SrEuH2Cl2 in P4mm by r²SCAN → spacing between the uppermost valence band and the next one of like spin 0.00 eV